At the r2SCAN with HSE06 band edges level, Mg on In's site in CaIn2S4 [Cccm] (in the growth that favours it most) (remark: further charges may be stable) shows a formation energy with Fermi level at valence band top (charge 0) of 1.51 eV and a formation energy with Fermi level at valence band top (charge -1) of 2.13 eV.

At the r2SCAN+rVV10 with HSE06 band edges level, O_P in ordered InAs0.5P0.5 [P-4m2] (in the growth that favours it most) shows a formation energy with Fermi level at valence band top (charge +1) of 1.07 eV, a formation energy with Fermi level at valence band top (charge 0) of 1.87 eV and a formation energy with Fermi level at valence band top (charge -1) of 2.95 eV.

According to r2SCAN with HSE06 band edges, F_O in Ba2 Bi2 O5 [P2_1/c] (site 4e at 0.31 0.73 0.96, in the growth that favours it most) has a formation energy with Fermi level at valence band top (charge +1) of -0.73 eV and a formation energy with Fermi level at valence band top (charge -1) of 3.65 eV.

According to r2SCAN with HSE06 band edges, Mg_Sr in double perovskite Sr2MgMoO6 [I4/m] (in the growth that favours it most) has a formation energy with Fermi level at valence band top (charge +2) of 0.58 eV and a formation energy with Fermi level at valence band top (charge 0) of 2.15 eV.

At the r2SCAN+rVV10 with HSE06 band edges level, Al_Zn in ordered ZnSnAs1.5P0.5 [C2] (in the growth that favours it most) shows a formation energy with Fermi level at valence band top (charge +1) of -0.18 eV and a formation energy with Fermi level at valence band top (charge 0) of 0.78 eV.

According to r2SCAN+rVV10 with HSE06 band edges, Ti_i in O8 Pb2 Ti3 [C2/m] (in the growth that favours it most) (remark: further charges may be stable) has a formation energy with Fermi level at valence band top (charge +4) of -5.28 eV and a formation energy with Fermi level at valence band top (charge +3) of -3.34 eV.

At the r2SCAN with HSE06 band edges level, V_Si in monoclinic Cu2SiS3 (in the growth that favours it most) shows a formation energy with Fermi level at valence band top (charge -4) of 9.28 eV.

At the r2SCAN with HSE06 band edges level, Ru on Al's site in wurtzite AlN [P63mc] (in the growth that favours it most) shows a formation energy with Fermi level at valence band top (charge +3) of 0.30 eV, a formation energy with Fermi level at valence band top (charge +2) of 0.62 eV, a formation energy with Fermi level at valence band top (charge +1) of 1.73 eV, a formation energy with Fermi level at valence band top (charge 0) of 4.68 eV, a formation energy with Fermi level at valence band top (charge -1) of 8.37 eV and a formation energy with Fermi level at valence band top (charge -2) of 12.79 eV.